First-principles data

| formula | space group | case | method | result | observed |
|---|---|---|---|---|---|
| CaSeSrTe | #160 | - | r2SCAN + spin-orbit coupling | undoped carriers of each sign (900 K) 8.7e+14 per cm³ | - |
| Mo3Nb2V2 | #12 | - | r2SCAN | volume 15.6 Å³/atom | - |
| MoAsP | C2/m | - | PBEsol | density of states within about 0.2 eV of the Fermi level 0.354 states/eV per atom; shear modulus (Hill average) 100.5 GPa; Young's modulus (Hill average) 251.6 GPa; Poisson's ratio (Hill average) 0.251; longitudinal speed of sound in a polycrystal 6.495 km/s; transverse speed of sound in a polycrystal 3.744 km/s | - |
| As2Ba2Sb | #127 | - | r2SCAN+rVV10 | computed band gap 0.00 eV | - |
| coesite (O2Si) | - | (13-1)-oriented surface | r2SCAN | surface energy 2.09 J/m2 | O2Si (amorphous): mean surface energy = 0.259 J/m² (296 K, surface in air, HF solution calorimetry) |
| La3Rh4P4 | Immm | - | r2SCAN | states at the Fermi level per eV per atom of its element (La 5d) 0.46; states at the Fermi level per eV per atom of its element (La 4f) 0.061; states at the Fermi level per eV per atom of its element (Rh 4d) 0.37; states at the Fermi level per eV per atom of its element (P 3p) 0.19 | - |
| CuNi3O6 | Cmmm | - | r2SCANh | computed band gap 0.00 eV | - |
| CuAl2 | I41/amd | - | r2SCAN | unscreened plasma energy of free electrons 7.33 eV; least unscreened plasma energy over polarisations 5.46 eV; lowest plasmon 16.07 eV; plasmonic quality −ε1/ε2 at 633 nm 0.69; sunlight absorbed by an opaque piece 23 %; daylight through a 10 nm film 12 % | - |
| Al8CuPt3Ru4 | #139 | - | r2SCAN | formation energy -0.91 eV/atom | - |
| V5Ga | Cmmm | on the lattice of V5Si | SOGGA | computed band gap 0.00 eV | - |
| MgMnSn | #62 | - | r2SCAN | states at Fermi level with spin-orbit coupling 0.06 per eV per atom | - |
| Ca7Cl2H12 | #174 | at 600 K | r2SCAN | frequency below which heat is carried (50%) 91 cm-1; frequency below which heat is carried (90%) 165 cm-1 | - |
| Ga2Na2O2SSe | #6 | +1% biaxial strain in the (001) plane | r2SCAN | static dielectric constant 6.9 | - |
| C4H6CdClN3O3S | #2 | - | r2SCAN+rVV10 | hole density of states mass 5.1 m_e; effective density of valence states at 300 K 2.9e+20 per cm³; distance to the next valence band 0.09 eV | - |
| Cu2MnO8P2 | #1 | - | HSE06 | sizes of the largest moments within atomic spheres (Mn) 4.18 μB; sizes of the largest moments within atomic spheres (Cu) 0.79 μB | - |
| Nb6PtW | #139 | - | LDA | density of states within about 0.2 eV of the Fermi level 0.771 states/eV per atom | - |